Q: What does r2SCAN+rVV10 give for the (100) surface of Hg2Cd2ZnTe5 [I-4m2] (ending in Hg2Cd2ZnTe5 over Hg2Cd2ZnTe5)?
A: The surface energy is 0.33 J/m^2.

Task: estimate the DFT (r2SCAN) result for Y2Ni2In3 [C2/m].
Answer: volume-normalised absorption cross-section of a small spherical particle in water over 400–700 nm 18 μm²/μm³ and volume-normalised absorption cross-section of a small spherical particle in water over 700–1350 nm 6.3 μm²/μm³

Q: What does DFT (r2SCAN) give for Ta5RhPt4 [P4/mmm]?
A: The ε2^inter(0.5 eV) is 49, the ε2^inter(0.75 eV) is 30, the ε2^inter(1 eV) is 29, the ε2^inter(1.25 eV) is 26, the ε2^inter(1.5 eV) is 28 and the ε2^inter(2 eV) is 31.

Q: What does DFT (r2SCAN) give for SrRh2Cu4 [I4/mmm]?
A: The ε2^inter(0.5 eV) is 68, the ε2^inter(0.75 eV) is 44, the ε2^inter(1 eV) is 34, the ε2^inter(1.25 eV) is 24, the ε2^inter(1.5 eV) is 23 and the ε2^inter(2 eV) is 18.

Task: estimate the DFT (r2SCAN) result for Y4CuZn2Ga [R-3m].
Answer: unscreened free-electron (Drude) plasma energy 3.81 eV, energy of the lowest plasmon mode 12.95 eV, solar absorptance αs (opaque) 48 %, luminous transmittance T_lum for a 10 nm thin film 26 %, hyperbolic spectral bandwidth Δ(ħω) 0.00 eV and ⟨ε2^inter⟩ (800–2500 nm) 14

Task: estimate the r2SCAN and HSE06 result for γ-MnS [P63mc].
Answer: highest thickness-shear piezoelectric coupling K² 2.4 %, maximum e31,f 0.30 C m⁻² and maximum thin-film energy harvesting figure of merit 1.3 GPa

Task: estimate the DFT (r2SCAN) result for Sc4IrAg [F-43m].
Answer: ε′(633 nm) 1.7 and imaginary part of the relative permittivity at 633 nm 28

Task: estimate the r2SCAN+rVV10 with HSE06 band edges result for a vanadium atom occupying a Sb lattice site in BiSb7Te12 [C2/m] (8j position, fractional coordinates 0.1, 0.25, 0.81, at the defect's most favourable allowed chemical potentials) (remark: further charges may be stable).
Answer: E_form (EF at midgap) 0.23 eV

Q: What does DFT (r2SCAN) give for the (101) surface of YRh4ZnIn2 [P4/mmm] (ending in Rh over YZn)?
A: The WF is 3.53 eV.

Q: What does r2SCAN+U give for VO(H2PO4)2 [P4/ncc]?
A: The C11 is 113 GPa, the C12 is 40.4 GPa, the C13 is 28.5 GPa, the C33 is 55.8 GPa, the C44 is 24.4 GPa and the C66 is 76.7 GPa.

Q: What does DFT (r2SCAN) give for Ba2HfS4 [I4/mmm] (remark: without LO-TO splitting)?
A: The ω_max(Γ) is 359 1/cm.

Q: What does DFT (r2SCAN) give for Ca2NiCu4Ga3 [P-4m2]?
A: The Ni 3d electron count per atom (filled states) is 9.0, the nickel 3d band centre (filled states only, Fermi level at zero) is -1.31 eV, the Cu 3d electron count per atom (filled states) is 9.7, the copper 3d band centre (filled states only, Fermi level at zero) is -3.31 eV, the Ga 4s electron count per atom (filled states) is 1.5 and the gallium 4s band centre (filled states only, Fermi level at zero) is -6.50 eV.

Task: estimate the DFT (r2SCAN) result for ScHf2B6 [P6/mmm].
Answer: bulk modulus K 237 GPa

Task: estimate the DFT (r2SCAN) result for LaMgNi2Ge2 [P-3m1].
Answer: volume-normalised absorption cross-section of a small spherical particle in water over 400–700 nm 19 μm²/μm³ and volume-normalised absorption cross-section of a small spherical particle in water over 700–1350 nm 8.9 μm²/μm³

Task: estimate the r2SCAN+rVV10 result for In2SnSe [I-42d] (T = 300 K).
Answer: a-axis lattice thermal conductivity 4.0 W/mK, κph ∥ b 4.0 W/mK and lattice thermal conductivity along the c axis 3.7 W/mK

Task: estimate the DFT (r2SCAN) result for LuTiSi [P4/nmm].
Answer: Lu 5d electron count per atom (filled states) 2.2, lutetium 5d band centre (filled states only, Fermi level at zero) -2.20 eV, Lu 4f electron count per atom (filled states) 14, lutetium 4f band centre (filled states only, Fermi level at zero) -4.64 eV, Ti 3d electron count per atom (filled states) 2.9 and titanium 3d band centre (filled states only, Fermi level at zero) -1.47 eV